* MoSeS [P-6m2], at 300 K: r2SCAN+rVV10 lattice thermal conductivity within one 100 nm grain (a) 29 W/(m K), lattice thermal conductivity within one 100 nm grain (b) 29 W/(m K), lattice thermal conductivity within one 100 nm grain (c) 0.44 W/(m K)
* Sr3Te2Se [No. 164], 300 K: r2SCAN+rVV10 lattice thermal conductivity within one 100 nm grain (a) 4.5 W/(m K), lattice thermal conductivity within one 100 nm grain (b) 4.5 W/(m K), lattice thermal conductivity within one 100 nm grain (c) 4.9 W/(m K)
* ZnFeC2O6 [No. 2], 300 K: r2SCAN+U lattice thermal conductivity within one 100 nm grain (a) 4.6 W/(m K), lattice thermal conductivity within one 100 nm grain (b) 4.7 W/(m K), lattice thermal conductivity within one 100 nm grain (c) 4.0 W/(m K)
* zincospiroffite (Zn2Te3O8), 300 K: r2SCAN meta-GGA lattice thermal conductivity within one 100 nm grain (a) 1.7 W/(m K), lattice thermal conductivity within one 100 nm grain (b) 1.4 W/(m K), lattice thermal conductivity within one 100 nm grain (c) 1.7 W/(m K)